First-principles data

Crystal; Space group; Case; Theory; Remark; Result
K2PaNpN4; P2/m; -; r2SCAN; -; "VB effective density of states at room temperature 5e+20 cm^-3; VB1–VB2 splitting in the spin channel of the VBM 0.29 eV; energy separation between the spin-up and spin-down valence-band maxima 0.52 eV"
Fe3Ir; R-3m; -; r2SCAN; -; "wavelength of the reflectance dip 460 nm; reflectivity at the dip wavelength 52 %"
ordered Ga0.5Al0.5Sb; P-4m2, no. 115; H interstitial defect (H_i), at the chemical potential limit most favorable to the defect; r²SCAN+rVV10 with HSE06 band edges; -; "E_f(q = +1, EF = E_VBM) 1.51 eV; E_f(q = 0, EF = E_VBM) 2.27 eV; E_f(q = -1, EF = E_VBM) 2.34 eV"
BeGeP2; I-42d; (101) surface; r²SCAN+rVV10; -; surface energy per unit area 1.32 J/m2
K3BP2; C2/c, no. 15; -; r²SCAN+rVV10 and r²SCAN; -; "electron polaron coupling constant α 2.72; e⁻ polaron binding energy 70 meV; polaron effective mass m*p (electron) 1.3 m_e; Fröhlich coupling constant α for holes 3.57; binding energy E_pol of a hole polaron 93 meV; m_pol (holes) 3.0 m_e"
CaCePt4; F-43m, no. 216; -; r2SCAN; -; "dNN(Pt–Pt) 2.72 angstrom; Ca–Pt nearest-neighbor distance 3.20 angstrom; Ce–Pt nearest-neighbor distance 3.20 angstrom"
Hf6Rh7As3Te4; R3; (11-20) surface; r2SCAN; may be polar; surface energy per unit area 1.42 J/m2
ordered Ga0.4Al0.6P0.8As0.2; Imm2, no. 44; under 8 GPa; LDA; -; min. optical phonon freq. at Γ (imag. as negative) 69.79 1/cm